{"compound": "CaSeSrTe", "space_group": "R3m", "system": "at 600 K", "method": "r²SCAN+rVV10", "phonon frequency below which 50% of the heat is carried for a grain size of 100 nm [1/cm]": 64, "phonon frequency below which 90% of the heat is carried for a grain size of 100 nm [1/cm]": 113}
{"compound": "CaCuScTe₃", "space_group": "P2₁/m", "system": "free carriers (electrons)", "method": "HSE06 + SOC", "Seebeck coefficient (1e+18 cm⁻³ doping, 300 K) [uV/K]": -462, "Seebeck coefficient (1e+19 cm⁻³ doping, 300 K) [uV/K]": -266, "Seebeck coefficient (1e+20 cm⁻³ doping, 300 K) [uV/K]": -84}
{"compound": "beta-silicon nitride", "system": "nearest-neighbor Si(N)–Ti(Si) pair", "method": "HSE06", "remark": "some electrons of Si_N–Ti_Si(-3) may be the host's own; another spin is within 0.1 eV", "total magnetic moment in charge state -3 [Bohr magnetons]": 0}
{"compound": "Ag₂Al₂STe₃", "space_group": "C2", "system": "point defect Si(Al), in the growth that favours it most", "method": "r²SCAN+rVV10 with HSE06 band edges", "energy of formation for net charge +1 with the electron chemical potential at the VBM [eV]": -0.27, "energy of formation for net charge 0 with the electron chemical potential at the VBM [eV]": 1.39, "energy of formation for net charge -1 with the electron chemical potential at the VBM [eV]": 2.81}
{"compound": "RbAg2OsBr8", "space_group": "P-1", "system": "189Os Mössbauer spectrum", "method": "r²SCAN+rVV10", "isomer shift δ at the Os site referred to the iridium-189 source [mm/s]": 0.81}
{"compound": "As₂Te₃(001) [C2/m] on Li₃PO₄(100) [Pnma]", "method": "r²SCAN+rVV10", "separation work [J/m2]": 0.252, "shortest interatomic distance across the interface [Å]": 2.90, "dipole-induced potential shift at the interface [eV]": 0.212}
{"compound": "AgAl₃Au₄La₂", "space_group": "P4̄m2", "method": "r²SCAN", "ε2^inter(0.5 eV)": 93, "ε2^inter(0.75 eV)": 44, "ε2^inter(1 eV)": 35, "ε2^inter(1.25 eV)": 27, "ε2^inter(1.5 eV)": 21, "ε2^inter(2 eV)": 15}
{"compound": "Al₂Sn₂Y", "space_group": "Cmcm", "method": "r²SCAN", "Y 4d PDOS at EF (states/eV/Y atom)": 0.49, "Al 3p PDOS at EF (states/eV/Al atom)": 0.19, "Sn 5s PDOS at EF (states/eV/Sn atom)": 0.067, "Sn 5p PDOS at EF (states/eV/Sn atom)": 0.37}
{"compound": "Ag₂BiBr₃Cl₃Na", "space_group": "P1", "method": "r²SCAN", "longest Ag–neighbour distance in the first coordination sphere [Å]": 3.003}
{"compound": "Co(0001)/La₂SiO₅(100) (X1 oxyorthosilicate type) interface", "method": "r²SCAN+rVV10", "remark": "this method failed a lab check: a work of adhesion's change between two substrates", "ideal work of separation (W_sep) [J/m2]": 1.13, "work of adhesion Wad (at most 2γ_metal) [J/m2]": 1.13, "equilibrium contact angle [degrees]": 124}
{"compound": "W18O49", "space_group": "P2/m", "method": "PBE+U", "magnetic moment [μB/atom]": 0.12}
{"compound": "Bi₈Te₃", "space_group": "R3̄m", "method": "r²SCAN+rVV10", "shear modulus [GPa]": 19, "elastic modulus [GPa]": 49}